First-principles data

formula, symmetry, system, method, remark, result
thallous oxide, "R-3m, No. 166", electron transport, HSE06 + spin-orbit coupling, -, maximum power factor divided by relaxation time at 300 K 14 ×10¹⁰ W/(m K² s); maximum power factor divided by relaxation time at 600 K 39 ×10¹⁰ W/(m K² s); maximum power factor divided by relaxation time at 900 K 70 ×10¹⁰ W/(m K² s)
lanthanum titanium niobium oxide (LaTiNbO6), "C2, No. 5", electron transport, r2SCAN + spin-orbit coupling, "The electrons are so heavy that they may hop rather than move in bands, which the calculation assumes", maximum power factor divided by relaxation time at 300 K 8.6 ×10¹⁰ W/(m K² s); maximum power factor divided by relaxation time at 600 K 12 ×10¹⁰ W/(m K² s); maximum power factor divided by relaxation time at 900 K 12 ×10¹⁰ W/(m K² s)
sodium cadmium phosphide (NaCd4P3), "R-3m, No. 166", hole carriers, r2SCAN + spin-orbit coupling, "The undoped crystal's own electrons and holes change the coefficient by 10 μV/K or more up to 10¹⁸ per cm³ at 600 K and up to 10¹⁹ at 900 K, and the second set's often at heavier doping and lower temperature too. Those values, of which some even have their sign reversed, hang on the gap, and on giving electrons and holes the same relaxation time. r2SCAN usually makes a gap too narrow. HSE06 gives these bands a gap of 0.65 eV", maximum power factor divided by relaxation time at 300 K 7.2 ×10¹⁰ W/(m K² s); maximum power factor divided by relaxation time at 600 K 18 ×10¹⁰ W/(m K² s); maximum power factor divided by relaxation time at 900 K 37 ×10¹⁰ W/(m K² s)
elpasolite Rb2NaYF6, -, hole carriers, r2SCAN + spin-orbit coupling, "The holes are so heavy that they may hop rather than move in bands, which the calculation assumes", maximum power factor divided by relaxation time at 300 K 27 ×10¹⁰ W/(m K² s); maximum power factor divided by relaxation time at 600 K 27 ×10¹⁰ W/(m K² s); maximum power factor divided by relaxation time at 900 K 25 ×10¹⁰ W/(m K² s)
AgIn2AsS2, "I-4m2, No. 119", electron transport, r2SCAN + spin-orbit coupling, "The undoped crystal's own electrons and holes change the coefficient by 10 μV/K or more up to 10¹⁸ per cm³ at 600 K and up to 10¹⁹ at 900 K, and the second set's often at heavier doping and lower temperature too. Those values hang on the gap, and on giving electrons and holes the same relaxation time. r2SCAN usually makes a gap too narrow. HSE06 gives these bands a gap of 0.77 eV", maximum power factor divided by relaxation time at 900 K with a Seebeck coefficient magnitude of at least 100 μV/K 5.2 ×10¹⁰ W/(m K² s)
La4As2O4S5, "P1, No. 1", electron transport, HSE06 + spin-orbit coupling, -, maximum power factor divided by relaxation time at 300 K 12 ×10¹⁰ W/(m K² s); maximum power factor divided by relaxation time at 600 K 19 ×10¹⁰ W/(m K² s); maximum power factor divided by relaxation time at 900 K 20 ×10¹⁰ W/(m K² s)
ZnGeAsP, "R3m, No. 160", electron transport, r2SCAN + spin-orbit coupling, "The undoped crystal's own electrons and holes change the coefficient by 10 μV/K or more up to 10¹⁹ per cm³ at 300 K, up to 10²⁰ at 600 K and up to 10²⁰ at 900 K, and the second set's often at heavier doping and lower temperature too. Those values hang on the overlap, and on giving electrons and holes the same relaxation time. r2SCAN can close a real gap. HSE06 gives these bands a gap of 0.04 eV", maximum power factor divided by relaxation time at 300 K 15 ×10¹⁰ W/(m K² s); maximum power factor divided by relaxation time at 600 K 36 ×10¹⁰ W/(m K² s); maximum power factor divided by relaxation time at 900 K 62 ×10¹⁰ W/(m K² s)
dilithium tetrachlorozincate, "Fd-3m, No. 227", electron transport, HSE06 + spin-orbit coupling, -, maximum power factor divided by relaxation time at 300 K with a Seebeck coefficient magnitude of at least 100 μV/K 2.7 ×10¹⁰ W/(m K² s); maximum power factor divided by relaxation time at 600 K with a Seebeck coefficient magnitude of at least 100 μV/K 12 ×10¹⁰ W/(m K² s)
lutetium aluminum carbide (LuAl3C3), "P63/mmc, No. 194", electron transport, r2SCAN + spin-orbit coupling, "The undoped crystal's own electrons and holes change the coefficient by 10 μV/K or more up to 10¹⁹ per cm³ at 600 K and up to 10¹⁹ at 900 K, and the second set's often at heavier doping and lower temperature too. Those values hang on the gap, and on giving electrons and holes the same relaxation time. r2SCAN usually makes a gap too narrow. HSE06 gives these bands a gap of 0.70 eV", maximum power factor divided by relaxation time at 300 K 11 ×10¹⁰ W/(m K² s); maximum power factor divided by relaxation time at 600 K 30 ×10¹⁰ W/(m K² s); maximum power factor divided by relaxation time at 900 K 56 ×10¹⁰ W/(m K² s)
barium hydride iodide, "P4/nmm, No. 129", hole carriers, HSE06 + spin-orbit coupling, -, maximum power factor divided by relaxation time at 300 K with a Seebeck coefficient magnitude of at least 100 μV/K 3.3 ×10¹⁰ W/(m K² s); maximum power factor divided by relaxation time at 600 K with a Seebeck coefficient magnitude of at least 100 μV/K 13 ×10¹⁰ W/(m K² s)
CaGaB3O7, "Cmme, No. 67", electron transport, r2SCAN + spin-orbit coupling, -, maximum power factor divided by relaxation time at 300 K 3.3 ×10¹⁰ W/(m K² s); maximum power factor divided by relaxation time at 600 K 8.8 ×10¹⁰ W/(m K² s); maximum power factor divided by relaxation time at 900 K 16 ×10¹⁰ W/(m K² s)
Ca4GeP4, "P42/nmc, No. 137", hole carriers, r2SCAN + spin-orbit coupling, "The undoped crystal's own electrons and holes change the coefficient by 10 μV/K or more up to 10¹⁹ per cm³ at 600 K and up to 10²⁰ at 900 K, and the second set's often at heavier doping and lower temperature too. Those values, of which some even have their sign reversed, hang on the gap, and on giving electrons and holes the same relaxation time. r2SCAN usually makes a gap too narrow. HSE06 gives these bands a gap of 0.79 eV", maximum power factor divided by relaxation time at 300 K 10 ×10¹⁰ W/(m K² s); maximum power factor divided by relaxation time at 600 K 26 ×10¹⁰ W/(m K² s); maximum power factor divided by relaxation time at 900 K 37 ×10¹⁰ W/(m K² s)
Al2SbAs, "P-4m2, No. 115", electron transport, HSE06 + spin-orbit coupling, -, maximum power factor divided by relaxation time at 300 K with a Seebeck coefficient magnitude of at least 100 μV/K 1.7 ×10¹⁰ W/(m K² s); maximum power factor divided by relaxation time at 600 K with a Seebeck coefficient magnitude of at least 100 μV/K 9.9 ×10¹⁰ W/(m K² s)
cadmium beryllium oxide (Cd3BeO4), "Pmn21, No. 31", electron transport, HSE06 + spin-orbit coupling, -, maximum power factor divided by relaxation time at 300 K 2.0 ×10¹⁰ W/(m K² s); maximum power factor divided by relaxation time at 600 K 5.6 ×10¹⁰ W/(m K² s); maximum power factor divided by relaxation time at 900 K 10 ×10¹⁰ W/(m K² s)
AgGaTeSe, I212121, holes, r2SCAN + spin-orbit coupling, "The undoped crystal's own electrons and holes change the coefficient by 10 μV/K or more up to 10¹⁸ per cm³ at 900 K, and the second set's often at heavier doping and lower temperature too. Those values hang on the gap, and on giving electrons and holes the same relaxation time. r2SCAN usually makes a gap too narrow. HSE06 gives these bands a gap of 1.18 eV", maximum power factor divided by relaxation time at 300 K 6.3 ×10¹⁰ W/(m K² s); maximum power factor divided by relaxation time at 600 K 20 ×10¹⁰ W/(m K² s); maximum power factor divided by relaxation time at 900 K 32 ×10¹⁰ W/(m K² s)
Sr2SnTe2S2, "P21/m, No. 11", electron transport, HSE06 + spin-orbit coupling, -, maximum power factor divided by relaxation time at 300 K 6.2 ×10¹⁰ W/(m K² s); maximum power factor divided by relaxation time at 600 K 18 ×10¹⁰ W/(m K² s); maximum power factor divided by relaxation time at 900 K 34 ×10¹⁰ W/(m K² s)